DFT results

crystal; symmetry; functional; ΔE relative to the R-3m configuration [meV/atom]
ordered LaAs0.5Sb0.5; P4/mmm, no. 123; DFT-PBEsol; 34.34